Calculated properties

[r²SCAN] C2 Fe1 Sc1 (space group Amm2, No. 38): conventional cell volume (Z = 2) = 85.12 Å³